According to r2SCAN + SOC, p-type transport in tetragonal Ag2GaAlO4 (space group I-4) (remark: The undoped crystal's own electrons and holes change the coefficient by 10 μV/K or more up to 10¹⁸ per cm³ at 600 K and up to 10¹⁹ at 900 K, and the second set's often at heavier doping and lower temperature too. Those values, of which some even have their sign reversed, hang on the gap, and on giving electrons and holes the same relaxation time. r2SCAN usually makes a gap too narrow. HSE06 gives these bands a gap of 1.95 eV) has a peak τ-scaled power factor σS²/τ at 300 K of 25 ×10¹⁰ W/(m K² s), a peak τ-scaled power factor σS²/τ at 600 K of 30 ×10¹⁰ W/(m K² s) and a peak τ-scaled power factor σS²/τ at 900 K of 28 ×10¹⁰ W/(m K² s).
According to LDA, monoclinic Pb2Sn2TeS2Se (space group Cm) (remark: doubtful: it includes the strain energy of another functional's geometry) has an E_f of -0.44 eV per atom.
According to r2SCAN, tetragonal In3NAs2 (space group I-4m2) has a frequency of the lowest Γ-point optical mode (negative values denote imaginary frequencies) of 44.86 cm-1.
At the r2SCAN level, hexagonal Ge4W3N9 (space group P-6m2) shows a bulk elastic modulus of 109 GPa.
At the r2SCAN+U+rVV10 level, monoclinic CuMn5O12 (space group C2/m) shows a dE_g/dP of -5.6 meV/GPa, a computed slope of E_g versus the natural logarithm of volume of 0.25 eV, a fractional change in magnetic moment per fractional change in volume of 0.11 and a bulk modulus (K) of 44.3 GPa.
According to r2SCAN, orthorhombic Sr3Co2O5Cl2 (space group Imm2) has an average spin moment per Co atom including induced moments of 3.4 μB.
According to r2SCAN, Zr2NiAl (space group P-1) has a single-crystal elastic constant C24 of -9.0 GPa, a single-crystal elastic constant C25 of -14.0 GPa, a single-crystal elastic constant C26 of -10.2 GPa, a single-crystal elastic constant C34 of 1.9 GPa, a single-crystal elastic constant C35 of 1.9 GPa and a single-crystal elastic constant C36 of 18.3 GPa.
At the r2SCAN level, orthorhombic PdAg3 (space group Pmmn) shows a CIELAB lightness L* of 78, a CIE a* of 3, a CIELAB yellow-blue coordinate b* of 1 and a C* value in CIELAB color space of 4.
At the r2SCAN level, YCu2Al9 (space group I41/amd) shows an Y 4d contribution to N(E_F) in states per eV per Y atom of 0.91, a Cu 3d contribution to N(E_F) in states per eV per Cu atom of 0.12 and an Al 3p contribution to N(E_F) in states per eV per Al atom of 0.27.
At the r2SCAN+U+rVV10 level, the monoclinic Fe2O(NO3)4 (110) surface (space group C2/c) shows a surface energy γ of 0.18 J/m^2.
At the r2SCAN level, tetragonal Sr2TcO4 (space group I4/mmm) (at T = 600 K) shows an a-axis κ_ph within one 100 nm crystallite of 2.7 W/m·K, a phonon thermal conductivity in the b direction inside one 100 nm grain of 2.7 W/m·K and a grain-interior phonon thermal conductivity parallel to c at 100 nm grain size of 2.2 W/m·K.
According to rev-vdW-DF2, rhombohedral Sr4S3 (space group R-3m) has a computed bandgap energy of 0.00 eV.